{"compound": "monoclinic Be8Os3B6", "space_group": "Cm, No. 8", "method": "r²SCAN", "magnetic moment [μB per formula unit]": 0.00}
{"compound": "Mg3GaN", "space_group": "Pm-3m", "method": "r²SCAN", "magnetic moment [μB per formula unit]": 0.00}
{"compound": "rhombohedral Al8Cr", "space_group": "R-3, No. 148", "method": "r²SCAN", "magnetic moment [μB per formula unit]": 0.00}
{"compound": "tetragonal NiAsO4", "space_group": "I41md, No. 109", "method": "LDA", "magnetic moment [μB per formula unit]": 0.89}
{"compound": "orthorhombic CoRu3NbHf3", "space_group": "Amm2, No. 38", "method": "r²SCAN", "remark": "another spin order may be lower", "magnetic moment [μB per formula unit]": 1.74}
{"compound": "MgAgAs-type NiErSb", "method": "mBEEF", "remark": "other calculations of this phase find no net moment", "magnetic moment [μB per formula unit]": 2.95}
{"compound": "Fe3Ag", "space_group": "Pm-3m", "method": "PW91", "magnetic moment [μB per formula unit]": 7.50}
{"compound": "Si2CN2H2", "space_group": "Cmc21", "method": "r²SCAN", "magnetic moment [μB per formula unit]": 0.00}